[DFT-r2SCAN] MnSb2S4 [Pnma, no. 62]: formation energy = -0.53 eV atom⁻¹
[r2SCAN with the coupling to phonons] Ba3Sn2N2 [P21/m, no. 11]: r2SCAN Sommerfeld coefficient = 3.56 mJ/(mol K²)
[DFT-r2SCAN] RbNbTe2 [P-6m2, no. 187]: RMS displacement per Cartesian direction of Rb atoms at 0 K = 5.0 pm, RMS displacement per Cartesian direction of Rb atoms at 300 K = 12.5 pm, RMS displacement per Cartesian direction of Nb atoms at 0 K = 3.6 pm, RMS displacement per Cartesian direction of Nb atoms at 300 K = 8.0 pm, RMS displacement per Cartesian direction of Te atoms at 0 K = 3.6 pm, RMS displacement per Cartesian direction of Te atoms at 300 K = 8.7 pm
[DFT-PBEsol] CaSnSSe [Pmm2, no. 25]: Hill shear modulus = 28.00 GPa, Hill-averaged Young's modulus = 70.70 GPa, νH = 0.262, speed of sound (longitudinal, polycrystalline) = 4.369 km s⁻¹, aggregate shear-wave velocity VS = 2.480 km s⁻¹, Debye temperature derived from elastic moduli = 282.2 K
[DFT (LDA)] Mn3Co4Si [I4/mmm, no. 139]: mean atomic volume = 10.6 Å3/atom
[DFT-r2SCAN] AgGaAl [C2/m, no. 12]: average net Bader charge per Ag atom = -0.50 e, average net Bader charge per Ga atom = -0.38 e, average net Bader charge per Al atom = 0.88 e
[DFT-HSE06] TlSrMnCl6 [P-3, no. 147]: magnitude of the largest Mn magnetic moment within atomic spheres = 4.37 μ_B
[DFT-r2SCAN] FeCo2Ge4 [C2/m, no. 12]: Pugh's ratio B/G = 1.52, P-wave velocity VP = 5.57 km s⁻¹, vt = 3.30 km s⁻¹, mean sound speed = 3.65 km s⁻¹, characteristic Debye temperature Θ = 446 K, theoretical minimum κL = 1.1 W m-1 K-1
[r2SCAN+rVV10] In2PaBr4Cl2 [C2/m, no. 12]: separation of the two highest valence bands in the VBM spin channel = 1.84 eV, energy distance to the opposite-spin VBM = 1.88 eV
[DFT-r2SCAN] Sc6AgZn5 [Cmmm, no. 65]: real permittivity ε′ at 633 nm = 0.88, ε″(633 nm) = 15
[DFT-r2SCAN] Zr3FeIr2 [Cmmm, no. 65]: calculated energy band gap = 0.00 eV
[r2SCAN+U] Cr9(PO4)8 [P-1, no. 2]: magnetic moment = 0.45 μB/atom